Simulation summary

| Compound | Symmetry | Functional | Remark | Result |
|---|---|---|---|---|
| tetragonal CrV7 | I4/mmm | PBEsol | - | unit-cell volume 202.9 Å³; number of formula units Z 2 |
| trigonal HgS6TiZr2 | P-3m1 | r²SCAN | - | unit-cell volume (20 atoms) 467.8 Å³ |
| Zr2TiO6 | P21/c | r²SCAN | - | unit-cell volume 412.9 Å³; number of formula units Z 4 |
| Ta3V14S32 | P-3m1 | r²SCAN | - | unit-cell volume 913.8 Å³; number of formula units Z 1 |
| Hf2Nb3SiCN3 | Imm2 | PBEsol | - | unit-cell volume 244.2 Å³; number of atoms in the cell 20 |
| tetragonal InPt2SrZn | I-4m2 | r²SCAN | - | unit-cell volume 214.0 Å³; number of atoms in the cell 10 |
| orthorhombic CdSeTeZn | I2_12_12_1 | PET-MAD-S 1.6+D3(BJ) (machine-learned potential) | - | unit-cell volume 448.6 Å³; number of atoms in the cell 16 |
| Pb4SSe2Te | P2/m | SevenNet-0 (machine-learned potential) | - | unit-cell volume (8 atoms) 245.7 Å³; volume per atom 30.71 Å³ |
| hexagonal BrF2Na | P6_3/mmc | r²SCAN | - | unit-cell volume (8 atoms) 144.6 Å³ |
| orthorhombic SeZn | Pmmn | PET-OMAD-S (machine-learned potential) | - | unit-cell volume 293.3 Å³; number of formula units Z 6; volume per atom 24.44 Å³ |
| LiLaO2 | P21/c | r²SCAN | - | unit-cell volume (Z = 4) 209.3 Å³; volume per atom 13.08 Å³ |
| trigonal Ge2STe3 | P-3m1 | rev-vdW-DF2 | - | unit-cell volume 305.6 Å³; number of formula units Z 2 |
| CeGdGa2I2 | P3m1 | r2SCAN+rVV10 | - | unit-cell volume (6 atoms) 181.4 Å³ |
| monoclinic Mo3S4Se2TaTe2 | Cm | rVV10 | - | unit-cell volume (24 atoms) 521.0 Å³ |
| trigonal CSi | P3m1 | GFN1-xTB (tight binding) | doubtful: it relaxed to a cell whose proportions differ from the given one's by over 8% | unit-cell volume 70.81 Å³; number of atoms in the cell 6; volume per atom 11.80 Å³ |
| Ni(IO3)2 | P3 | r²SCAN | - | unit-cell volume (9 atoms) 127.4 Å³; volume per atom 14.16 Å³ |
| Mg4S2SeTe | P-4m2 | PBEsol | - | unit-cell volume 206.6 Å³; number of atoms in the cell 8 |
| orthorhombic Cu3Hf | Pmmn | PET-OMat-S (machine-learned potential) | - | unit-cell volume (Z = 2) 113.1 Å³; volume per atom 14.13 Å³ |
| tetragonal AsCoNTh | P4/nmm | r²SCAN | - | unit-cell volume 136.6 Å³; number of formula units Z 2 |
| RhCu6 | R-3m | r²SCAN | - | unit-cell volume (hexagonal axes, 21 atoms) 249.5 Å³; volume per atom 11.88 Å³ |
| cubic HNi | Fm-3m | MACE-MPA-0 (machine-learned potential) | - | unit-cell volume 51.73 Å³; number of formula units Z 4 |
| 1T-NbTe2 | P-3m1 | PBE | doubtful: it relaxed to a cell whose proportions differ from the given one's by over 8% | unit-cell volume 85.51 Å³; number of formula units Z 1 |
| monoclinic S2Se2V5 | C2/m | HSE12s | - | unit-cell volume 258.9 Å³; number of atoms in the cell 18 |
| monoclinic AlCdLiS3 | Cm | SevenNet-0 (machine-learned potential) | - | unit-cell volume 262.1 Å³; number of formula units Z 2 |
| tetragonal CuFe2InSe4 | I-42m | r²SCAN | - | unit-cell volume 375.5 Å³; number of atoms in the cell 16; volume per atom 23.47 Å³ |
| cubic MgNZr3 | Pm-3m | BEEF-vdW | - | unit-cell volume 93.05 Å³; number of atoms in the cell 5 |
| trigonal CaCu2Ge2Sc | P-3m1 | MACE-MPA-0 (machine-learned potential) | - | unit-cell volume (6 atoms) 111.6 Å³ |
| hexagonal MoN4Nb2Ti | P-6m2 | r²SCAN | - | unit-cell volume (8 atoms) 83.04 Å³ |
| orthorhombic GaRhY | Pnma | r²SCAN | - | unit-cell volume 226.0 Å³; number of atoms in the cell 12; volume per atom 18.83 Å³ |
| monoclinic B4O8Pu | C2/c | r²SCAN | - | unit-cell volume 443.0 Å³; number of formula units Z 4 |
| U2CoGe2 | C2/m | r²SCAN | - | unit-cell volume (Z = 4) 387.6 Å³; volume per atom 19.38 Å³ |
| orthorhombic Sn | Imma | SevenNet-l3i5 (machine-learned potential) | doubtful | unit-cell volume 114.8 Å³; number of atoms in the cell 4 |